{"formula": "tetragonal Ba3MgZn2", "sg": "P4/mmm", "xc": "DFT-r2SCAN", "stiffness coefficient c11 [GPa]": 34.6, "stiffness coefficient c12 [GPa]": 12.0, "stiffness coefficient c13 [GPa]": 14.3, "stiffness coefficient c33 [GPa]": 32.3, "stiffness coefficient c44 [GPa]": 17.7, "stiffness coefficient c66 [GPa]": 17.2}
{"formula": "CoRh2InB", "sg": "P4/mmm", "xc": "r²SCAN with spin–orbit coupling", "m_orb(Co) for M ∥ b [μ_B]": 0.027, "m_orb(Rh) for M ∥ b [μ_B]": -0.003}
{"formula": "tetragonal LaB2C2", "sg": "P4/mbm", "xc": "DFT-PBEsol", "average DOS within approximately ±0.4 eV of the Fermi level [states/eV per atom]": 0.190}
{"formula": "orthorhombic MgBeO2", "sg": "Pna2_1", "case": "vacancy on the O sublattice, Wyck. 4a, frac. coords. 0.11 0.15 0.43", "xc": "DD-RSH-CAM", "remark": "further charges may be stable", "trap level E_t − E_v (2+/+) [eV]": 4.79, "trap depth E_c − E_t (2+/+) [eV]": 3.90, "trap level E_t − E_v (+/0) [eV]": 5.65, "trap depth E_c − E_t (+/0) [eV]": 3.05}
{"formula": "tetragonal AgCuHgGeS4", "sg": "I-4", "case": "-3% uniaxial strain parallel to [100]", "xc": "DFT-HSE06", "calculated minimum direct energy gap [eV]": 1.149, "total energy per atom referenced to zero strain [meV per atom]": 2.547, "uniaxial normal stress (compression negative) [GPa]": -1.188}
{"formula": "triclinic C32H24N2O14Rh2", "sg": "P-1", "xc": "r²SCAN+rVV10", "valence band edge splitting ΔE_v between spin channels [eV]": 0.00, "CBM offset between the two spin channels [eV]": 1.04}
{"formula": "Rh3Si2", "sg": "C2/m", "xc": "PBEsol+DMFT", "calculated VBM–CBM gap [eV]": 0.00}
{"formula": "orthorhombic Sr4MgSi2N6", "sg": "Fddd", "case": "conduction electrons", "xc": "HSE06 with spin–orbit coupling", "peak relaxation-time-normalized power factor at room temperature [×10¹⁰ W/(m K² s)]": 4.7, "peak relaxation-time-normalized power factor at 600 K [×10¹⁰ W/(m K² s)]": 9.8, "peak relaxation-time-normalized power factor at 900 K [×10¹⁰ W/(m K² s)]": 15}
{"formula": "L10 MnIr", "sg": "P4/mmm", "xc": "DFT-r2SCAN", "magnetic moment [μB/atom]": 0.00}
{"formula": "monoclinic LuCuW2O8", "sg": "P2/c", "xc": "DD-r²SCANH with spin-orbit coupling", "calculated VBM–CBM gap [eV]": 2.13}
{"formula": "tetragonal TiCoAg", "sg": "I4mm", "xc": "HSE12s", "volume per atom [Å³ per atom]": 14.4}
{"formula": "rhombohedral Rb3Mn2I8", "sg": "R-3m", "xc": "r²SCAN+U+rVV10", "spontaneous magnetization [T]": 0.18, "degree of spin polarisation at the Fermi energy [%]": 100}
{"formula": "orthorhombic MgCu3", "sg": "Pmmn", "xc": "WC", "average DOS within approximately ±0.2 eV of the Fermi level [states/eV per atom]": 0.288}
{"formula": "In2TiF6", "sg": "P-3m1", "xc": "r²SCAN+U", "volume per atom [Å³ per atom]": 16.1}
{"formula": "cubic SrCaPt4", "sg": "F-43m", "xc": "DFT-r2SCAN", "ε_1 at 633 nm": -7.5, "imaginary relative permittivity (2nk) at 633 nm": 17}
{"formula": "tetragonal MnPd12Sb3", "sg": "P4/mmm", "xc": "DFT-r2SCAN", "calculated VBM–CBM gap [eV]": 0.00}
{"formula": "4H-SiC", "sg": "P63mc", "case": "P on Si's site next to interstitial F", "xc": "DFT-r2SCAN", "pairing energy (P_Si^+ + F_i^+ → (P_Si–F_i)^2+, positive if bound) [eV]": -0.40, "pairing energy (P_Si^+ + F_i^- → (P_Si–F_i)^0, positive if bound) [eV]": 0.37}
{"formula": "LaLuSe3", "sg": "Pnma", "xc": "DFT-PBEsol", "bulk modulus B_0 [GPa]": 61}
{"formula": "Heusler LuPd2In", "xc": "DFT-r2SCAN", "heat of formation [eV/atom]": -0.89}
{"formula": "orthorhombic Bi2CuMnSe5", "sg": "Cmc2_1", "xc": "r²SCAN+rVV10", "plasma frequency ω_p [eV]": 1.29, "RMS Fermi velocity [×10⁵ m/s]": 2.11, "ρλ [×10⁻¹⁶ Ω m²]": 66.7, "ω_p,min [eV]": 1.01, "maximum plasma frequency [eV]": 1.50, "ρλ product along the best axis [×10⁻¹⁶ Ω m²]": 49.8}
{"formula": "rhombohedral Pb5STe4", "sg": "R-3m", "case": "under biaxial strain of +0.75% in the (11-20) plane", "xc": "DFT-r2SCAN", "volume per atom [Å³ per atom]": 33.4}
{"formula": "rhombohedral ZnIrF6", "sg": "R-3", "xc": "DFT-r2SCAN", "G-modulus [GPa]": 24, "modulus of elasticity in tension [GPa]": 60}
{"formula": "Ba3FeSbO7", "sg": "I4mm", "xc": "r²SCAN+U and HSE06", "remark": "signs depend on the cell's orientation", "piezoelectric constant d15 [pC/N]": -7.0, "piezoelectric constant d31 [pC/N]": 1.8, "piezoelectric constant d33 [pC/N]": -11.0}
{"formula": "rhombohedral BaMnMo2O8", "sg": "R-3", "xc": "r²SCAN+U", "calculated VBM–CBM gap [eV]": 2.97}